- In5Pd3Y2 (Cmc21, orthorhombic): DFT (r2SCAN) mean Bader charge (Y) 1.67 e, mean Bader charge (Pd) -1.18 e, mean Bader charge (In) 0.04 e
- GeS4Sc2 (I-4m2, tetragonal): optB88-vdW (remark: doubtful: it includes the strain energy of another functional's geometry) formation energy -1.61 eV per atom
- ordered In0.25Ga0.75P0.5Sb0.5 (Cmm2, orthorhombic), ordered variant in Cmm2: DFT (r2SCAN) volume 25.7 Å³ per atom
- Rb2SiF6 (Fm-3m), (110) surface, 5.9 Å film: DFT (PBEsol) surface ionization energy 8.03 eV
- Cl3INV (P-1, triclinic): r²SCAN+U+rVV10 field gradient Vzz (V) -11.3 ×10²¹ V/m², field gradient's asymmetry (V) 0.05, quadrupole coupling size (V) 14.2 MHz, highest NQR line (V) 3.03 MHz, field gradient Vzz (N) 1.76 ×10²¹ V/m², field gradient's asymmetry (N) 0.30
- CaCuSe3Y (Cmcm, orthorhombic): DFT (r2SCAN) electron mass (along a) 0.37 m_e, electron mass (along c) 1.2 m_e, electron mass (along b) 1.5 m_e
- Cl6KMo (Cm, monoclinic): r²SCAN+U+rVV10 largest spin moment within a sphere 0.76 μB
- Ir3Rh3Ti2 (Pmmm, orthorhombic): DFT (r2SCAN) states at the Fermi level 0.70 per eV per atom
- O7Pm2Si2 (P21/c, monoclinic): hybrid DFT (HSE06) (remark: 4f levels left out) theoretical band gap 6.95 eV
- ordered Ta2.5Nb0.5Te4 (Pm, monoclinic): PET-OMat-S (machine-learned potential) volume 26.4 Å³ per atom
- antifluorite Mg2Si, (111) in-plane biaxial strain of -2%: sX-LDA (remark: doubtful: the gap is so narrow that the bands may be crossed or inverted) theoretical band gap 0.13 eV [measured: unstrained Mg2Si (antifluorite, Fm-3m): band gap 0.77 eV (0 K)]
- EuMnBi2 (I4/mmm): r²SCAN+U Curie Weiss temperature -402 K